First-principles data

When ZnIrNbO₆ (zinc iridium niobium oxide) [P4₂nm] is calculated with HSE06, the theoretical Eg^dir is 1.49 eV.
When Pd₂AuTe₃ (palladium gold telluride) [P3̄m1] is calculated with r²SCAN, the Im ε_inter at ħω = 3 eV is 7.5 and the Im ε_inter at ħω = 5 eV is 6.2.
We ran r²SCAN on ordered Hg₀.₅Zn₀.₅S [I4̄2d] and found that its m*_DOS (electrons) is 0.12 m_0, its NC (300 K) is 1e+18 per cm³, its energy difference between the first and second conduction bands is 2.10 eV, its effective mass of holes is 0.76 m_0, its density-of-states mass md* for holes is 1.0 m_0 and its Nv at 300 K is 2.6e+19 per cm³.
We ran r²SCAN on Ba3 Cd1 O8 Si2 [P3̄m1] and found that its Eg (r2SCAN, no SOC) is 4.58 eV.
We ran Boltzmann equation in PET-MAD, on a structure that the potential relaxed and DFT didn't on CuPdO₂ (copper palladium oxide) [Pmmm] (temperature: 300) and found that its average κL at 300 K (MLIP, BTE) is 42.00 W m-1 K-1, its MLIP-BTE lattice thermal conductivity κL in the best-conducting direction at 300 K is 58.96 W m-1 K-1, its MLIP-BTE phonon thermal conductivity at 300 K, minimised over all directions is 32.06 W m-1 K-1, its κph anisotropy ratio (max/min, 300 K, MLFF + BTE) is 1.84, its isotropic average of κl at 300 K in the absence of isotopic disorder (MLFF-based Boltzmann transport calculation) is 44.63 W m-1 K-1 and its mean ratio of phonon linewidth to phonon frequency at 300 K from the Boltzmann equation with MLIP force constants is 0.90 %.
We ran HSE06 on the Lu-Pd-Al compound LuPd₅Al₂ [I4/mmm] (remark: doubtful: it includes the strain energy of another functional's geometry) and found that its formation enthalpy is -1.1 eV/atom.
When ordered In₀.₆₂₅Ga₀.₃₇₅As [C2/m] (lattice parameters set to In₅Ga₃Sb₈ values) is calculated with r²SCAN+rVV10, the theoretical bandgap energy is 0.0 eV.
We ran r²SCAN+rVV10 on the cadmium germanium arsenide (110) (I4̄2d)/RbSmSe₂(101̄1) (R3̄m) interface and found that its ideal work of separation (W_sep) is 0.33 J m-2, its shortest interfacial contact distance is 2.44 Å and its interface dipole (ID) is 1.38 eV.
We ran r²SCAN with spin–orbit coupling on electrons in AgBiO₂ (silver bismuth oxide) [P2₁/m] and found that its maximum S²σ/τ at 300 K for abs(S) ≥ 100 μV/K is 2.9 ×10¹⁰ W/(m K² s), its maximum S²σ/τ at 600 K for abs(S) ≥ 100 μV/K is 7.9 ×10¹⁰ W/(m K² s) and its maximum S²σ/τ at 900 K for abs(S) ≥ 100 μV/K is 20 ×10¹⁰ W/(m K² s).
When the (110) facet of cubic garnet Li₃Nd₃Te₂O₁₂ is calculated with PBEsol, the γ_surf is 1.1 J m-2.
We ran r²SCAN on La₃InS₆ (lanthanum indium sulfide) [P2₁2₁2] and found that its largest electro-optic tensor element rij is 1.27 pm/V, its maximum n³r is 23.6 pm/V and its largest electro-optic n³r normalised to the permittivity along the field is 1.16 pm/V.
When Hg vacancy in HgTe [P3221] is calculated with HSE06 (remark: further charges may be stable), the (2+/0) defect level above the top of the valence band is 0.07 eV, the (2+/0) defect level below the bottom of the conduction band is 0.88 eV, the (0/2−) defect level above the top of the valence band is 0.37 eV and the (0/2−) defect level below the bottom of the conduction band is 0.59 eV.
We ran r²SCAN with HSE06 band edges on B substituting for Si in Ca3 O1 Si1 [Imma] and found that its (0/−) defect level above the top of the valence band is 0.14 eV and its (0/−) defect level below the bottom of the conduction band is 0.44 eV.
We ran r²SCAN+rVV10 on LaBiSe [I4/mmm] and found that its dNN(La–Se) is 3.03 Å and its Bi–Bi nearest-neighbor distance is 3.07 Å.
We ran AM05 on Cu3N [Pm-3m] (+3% uniaxial strain along [111], other dimensions held) and found that its lowest optical phonon frequency at Γ (imaginary shown as negative) is 79.03 cm⁻¹.
When the niobium monoboride (001) (Cmcm)/bismuth diselenide (101̄) (C2/m) interface is calculated with r²SCAN+rVV10 (remark: this method failed a lab check: work of separation), the ideal work of separation (W_sep) is 2.48 J m-2.
When Ge1 Si1 Sn1 [P3̄m1] ((0001) biaxial strain, ε∥ = +4.5%, ε⊥ = 0) is calculated with LDA, the density of states within about 0.2 eV of the Fermi energy is 0.071 states/eV per atom.
We ran r²SCAN on WCr4Ir [F-43m] and found that its perceptual lightness L* is 86, its CIELAB red-green coordinate a* is -1, its CIELAB b* is 6 and its chroma C* is 6.
When electrons in Sr₃Al₂N₄ (strontium aluminum nitride) [Pnna] is calculated with HSE06 with spin–orbit coupling, the absolute Seebeck coefficient S(T = 300 K) at doping level N = 1e+18 cm⁻³ is -360 μV/K, the absolute Seebeck coefficient S(T = 300 K) at doping level N = 1e+19 cm⁻³ is -174 μV/K and the absolute Seebeck coefficient S(T = 300 K) at doping level N = 1e+20 cm⁻³ is -50 μV/K.
We ran r²SCAN on NbFe₆Ge₆ (niobium iron germanide) [P6/mmm] and found that its spectral reflectance R(λ) at 450 nm is 53 %, its spectral reflectance R(λ) at 550 nm is 52 %, its spectral reflectance R(λ) at 633 nm is 54 % and its spectral reflectance R(λ) at 650 nm is 54 %.
We ran r²SCAN on YbIn2 [P63/mmc] and found that its orbital-resolved DOS at EF for Yb 5d (eV⁻¹ per Yb atom) is 0.22, its orbital-resolved DOS at EF for Yb 4f (eV⁻¹ per Yb atom) is 0.46, its orbital-resolved DOS at EF for In 5s (eV⁻¹ per In atom) is 0.013 and its orbital-resolved DOS at EF for In 5p (eV⁻¹ per In atom) is 0.098.
When the (310) facet of Mn-Ga compound Mn₂Ga₅ [P4/mbm] is calculated with r²SCAN, the γ_surf is 1.0 J m-2.
We ran HSE06 on Ba2Sm2MnFe2ScO11 [P21] (remark: 4f levels left out) and found that its theoretical bandgap energy is 2.8 eV.
We ran r²SCAN on Ag1 As1 Ge2 S6 [C2/c] and found that its E above hull is 88 meV per atom, its atomisation energy per atom is 3.35 eV/atom and its volumetric mass density is 3.86 g/cm³.
We ran r²SCAN on BaPtIn2 [Cmcm] and found that its atomic volume is 27 Å3/atom.
When RbLiPdCl6 [P312] is calculated with r²SCAN+rVV10, the formation enthalpy is -1.3 eV/atom.
We ran HSEsol on the Mg-Pt-Pd compound Mg₂PtPd [P4/mmm] and found that its theoretical bandgap energy is 0.0 eV.
When holes in C₁₈H₂₆K₂N₂O₄S₄ [P1̄] is calculated with r²SCAN with spin–orbit coupling (remark: The holes are so heavy that they may hop rather than move in bands, which the calculation assumes), the absolute Seebeck coefficient S(T = 600 K) at doping level N = 1e+18 cm⁻³ is 731 μV/K, the absolute Seebeck coefficient S(T = 600 K) at doping level N = 1e+19 cm⁻³ is 532 μV/K, the absolute Seebeck coefficient S(T = 600 K) at doping level N = 1e+20 cm⁻³ is 334 μV/K and the absolute Seebeck coefficient S(T = 600 K) at doping level N = 1e+21 cm⁻³ is 132 μV/K.
We ran HSE06 on a complex of a H interstitial and F substituting for O in rutile germanium(IV) oxide (remark: shallow levels aren't counted) and found that its lowest-energy charge state throughout the bandgap is 2 e.
We ran r²SCAN on ZnIn2SnO6 [R3] (at 300 K) and found that its frequency at 50% cumulative lattice thermal conductivity is 57 cm⁻¹ and its frequency at 90% cumulative lattice thermal conductivity is 146 cm⁻¹.
When Sr₂CeRhO₆ (strontium cerium rhodium oxide) [P2₁/c] is calculated with r²SCAN, the Curie temperature is 41 K, the mean-field estimate of the ordering temperature is 56 K, the asymptotic Curie temperature is 56 K, the magnon energy bandwidth is 65 meV, the spin stiffness D is 137 meV Å² and the A_exch is 0.39 pJ/m.
When CoPdGe4 [R-3m] (-3% biaxial strain in the (0001) plane, other dimensions held) is calculated with r²SCAN, the average distance from each atom to its closest neighbor is 2.399 Å, the d_min(Co–first shell) is 2.358 Å and the longest Co bond length in the first coordination shell is 2.404 Å.